PBE run on HfTi2VO8 (Cm, No. 8) finished: unit cell volume (Z = 2) = 304.6 Å³, volume per atom = 12.69 Å³
r2SCAN run on Ti6Ga2As (P-62m) finished: cell volume V (9 atoms) = 146.9 Å³
r2SCAN+SOC run on La2ZnAgGe2 (P-6m2, No. 187) finished: cell volume V (Z = 1) = 143.1 Å³
PBE run on NbCo2Al (P4/mmm, No. 123) finished: cell volume (4 atoms) = 51.39 Å³
r2SCAN+U run on Cs4KNiO4 (Pbca, No. 61) finished: cell volume V (Z = 8) = 2050 Å³
SCAN run on SnGeO4 (Pmmm) finished: cell volume (12 atoms) = 129.4 Å³
PBEsol run on alpha-SnS (remark: doubtful: it relaxed to a cell whose proportions differ from the given one's by over 8%) finished: unit-cell volume (Z = 4) = 187.9 Å³, volume per atom = 23.49 Å³
r2SCAN run on Rb2BaNb2O7 (C2/m, No. 12) finished: conventional cell volume (24 atoms) = 372.0 Å³, volume per atom = 15.50 Å³
EAM (force field) run on Pt2Al3 (P-3m1) finished: unit-cell volume = 82.00 Å³, number of formula units Z = 1
r2SCAN run on VCrPd4 (P4/mmm, No. 123) finished: unit-cell volume = 86.28 Å³, number of atoms in the cell = 6
PBEsol run on Cu3GaN (Pm-3m, No. 221) finished: unit cell volume (Z = 1) = 60.26 Å³
r2SCAN run on SrIr2Si2 (I4/mmm, No. 139) finished: unit cell volume (10 atoms) = 179.0 Å³
PBEsol run on Fe5B2 (Cmmm, No. 65) finished: conventional cell volume (14 atoms) = 129.4 Å³
PBE run on LaNiB2 (P41) finished: cell volume V (16 atoms) = 244.5 Å³, volume per atom = 15.28 Å³
PET-OMAD-S (machine-learned potential) run on LaY3Se4 (Pm-3m, No. 221) finished: unit cell volume (8 atoms) = 192.7 Å³
r2SCAN+rVV10 run on AgTiS2 (R-3m, No. 166) finished: unit cell volume (hexagonal axes) = 227.2 Å³, number of atoms in the cell = 12
PBE run on TiN finished: conventional cell volume (Z = 4) = 76.93 Å³
HSE06 run on Cs2PbCl4 (I4/mmm, No. 139) finished: volume of the conventional unit cell (14 atoms) = 565.3 Å³, volume per atom = 40.38 Å³
MS-B86bl run on MoWFe6Si4 (I4/mmm, No. 139) finished: volume of the conventional unit cell = 266.1 Å³, number of formula units Z = 2
OFR2 run on TaSi2 (Cmcm, No. 63) finished: unit cell volume = 178.3 Å³, number of formula units Z = 4
r2SCAN run on Ti8GeSi7 (P-1) finished: volume of the unit cell (32 atoms) = 476.2 Å³
PBEsol run on Ba2Cu3AgO4 (C2/m, No. 12) finished: unit cell volume (Z = 2) = 334.2 Å³, volume per atom = 16.71 Å³
MACE-MPA-0 (machine-learned potential) run on YGaAl6N8 (C2/m) finished: unit-cell volume = 306.6 Å³, number of atoms in the cell = 32
PET-OMat-S (machine-learned potential) run on NbCr3Al2C2 (P3m1, No. 156) finished: volume of the unit cell = 97.17 Å³, number of formula units Z = 1